We ran MS1 on titanium silicide (Ti$_{2}$Si) (P-62m, no. 189) and found that its conventional cell volume is 142.0 Å³ and its number of formula units Z is 3.
We ran r2SCAN+SOC on B$_{4}$Al$_{2}$PSb$_{5}$ (P3m1, no. 156) and found that its conventional cell volume is 242.6 Å³ and its number of atoms in the cell is 12.
When AgCuSb (I4/mmm) is calculated with DFT (PBEsol), the conventional cell volume (Z = 4) is 218.5 Å³ and the volume per atom is 18.21 Å³.
We ran DFT (r2SCAN) on tantalum tungsten boride (Ta$_{2}$WB$_{2}$) (P4/mbm, no. 127) and found that its conventional cell volume is 121.6 Å³, its number of atoms in the cell is 10 and its volume per atom is 12.16 Å³.